First-principles data

Crystal; Space group; System; Method; Result
LaTaSbO6; P312; on the lattice of LaRuSbO6; CHGNet 0.3.0 (machine-learned potential); "polycrystalline shear modulus in the Voigt-Reuss-Hill approximation 25.52 GPa; VRH Young's modulus 71.72 GPa; second-order elastic constant C11 191.3 GPa; second-order elastic constant C12 135.0 GPa; second-order elastic constant C13 107.9 GPa; second-order elastic constant C33 121.4 GPa"
Cl6Cs2LiMn; Fm-3m, cubic; -; SevenNet-l3i5 (machine-learned potential); "polycrystalline shear modulus in the Voigt-Reuss-Hill approximation 10.47 GPa; VRH Young's modulus 27.46 GPa; second-order elastic constant C11 31.60 GPa; second-order elastic constant C12 20.48 GPa; second-order elastic constant C44 15.98 GPa; Poisson's ratio (Hill) 0.311"
Ni4Sc3Y; R-3m, rhombohedral; -; PET-OMat-S (machine-learned potential); "polycrystalline shear modulus in the Voigt-Reuss-Hill approximation 32.48 GPa; VRH Young's modulus 86.96 GPa; second-order elastic constant C11 152.0 GPa; second-order elastic constant C12 70.95 GPa; second-order elastic constant C13 76.99 GPa; second-order elastic constant C33 89.32 GPa"
AlGaO12W2Y2; P-3, trigonal; -; PBEsol; "polycrystalline shear modulus in the Voigt-Reuss-Hill approximation 70.75 GPa; VRH Young's modulus 172.7 GPa; second-order elastic constant C11 239.3 GPa; second-order elastic constant C12 78.17 GPa; second-order elastic constant C13 42.26 GPa"
IrNaSe2; P-3m1, trigonal; -; PET-OMat-S (machine-learned potential); "polycrystalline shear modulus in the Voigt-Reuss-Hill approximation 32.43 GPa; VRH Young's modulus 82.37 GPa; second-order elastic constant C11 141.9 GPa; second-order elastic constant C12 42.24 GPa; second-order elastic constant C13 32.21 GPa; second-order elastic constant C33 71.79 GPa"
BaC2Mn2; I4/mmm, tetragonal; -; SevenNet-0 (machine-learned potential); "polycrystalline shear modulus in the Voigt-Reuss-Hill approximation 30.30 GPa; VRH Young's modulus 79.64 GPa; second-order elastic constant C11 143.5 GPa; second-order elastic constant C12 23.78 GPa; second-order elastic constant C13 36.97 GPa; second-order elastic constant C33 164.4 GPa"
AlMo4TiW2; R3m, rhombohedral; R3m order with 75% unlike pairs; PET-OMat-S (machine-learned potential); "polycrystalline shear modulus in the Voigt-Reuss-Hill approximation 71.50 GPa; VRH Young's modulus 193.3 GPa; ω_max(Γ) of the simulation cell 323.4 1/cm; energy relative to the R-3m ordering with 100% unlike pairs 3.407 meV/atom; Poisson's ratio (Hill) 0.352; longitudinal wave velocity of the polycrystalline aggregate 5.354 km/s"
Al3As2P; P3m1, trigonal; -; PET-OMAD-S (machine-learned potential); "polycrystalline shear modulus in the Voigt-Reuss-Hill approximation 37.35 GPa; VRH Young's modulus 95.55 GPa; second-order elastic constant C11 130.0 GPa; second-order elastic constant C12 47.33 GPa; second-order elastic constant C13 38.82 GPa; second-order elastic constant C33 138.8 GPa"
Co2Cu3NiSn2; Pm, monoclinic; -; SevenNet-0 (machine-learned potential); "polycrystalline shear modulus in the Voigt-Reuss-Hill approximation 29.20 GPa; VRH Young's modulus 81.46 GPa; Poisson's ratio (Hill) 0.395; longitudinal wave velocity of the polycrystalline aggregate 4.257 km/s; speed of sound (shear waves, polycrystal) 1.773 km/s; Debye temperature Θ_D from the average sound velocity 250.7 K"
CaMg2P2; P-3m1; -; PET-OMat-S (machine-learned potential); "polycrystalline shear modulus in the Voigt-Reuss-Hill approximation 40.38 GPa; VRH Young's modulus 97.86 GPa; second-order elastic constant C11 115.5 GPa; second-order elastic constant C12 38.08 GPa; second-order elastic constant C13 27.87 GPa; second-order elastic constant C33 94.57 GPa"
CdCo2La4Zn2; P2/m, monoclinic; -; MACE-MPA-0 (machine-learned potential); "polycrystalline shear modulus in the Voigt-Reuss-Hill approximation 21.47 GPa; VRH Young's modulus 55.65 GPa; ω_max(Γ) of the simulation cell 155.3 1/cm; Poisson's ratio (Hill) 0.296; longitudinal wave velocity of the polycrystalline aggregate 3.275 km/s; speed of sound (shear waves, polycrystal) 1.763 km/s"
BaSe2Zr; P6_3/mmc, hexagonal; -; SevenNet-l3i5 (machine-learned potential); "polycrystalline shear modulus in the Voigt-Reuss-Hill approximation 30.39 GPa; VRH Young's modulus 76.98 GPa; second-order elastic constant C11 74.71 GPa; second-order elastic constant C12 35.11 GPa; second-order elastic constant C13 40.90 GPa; second-order elastic constant C33 129.3 GPa"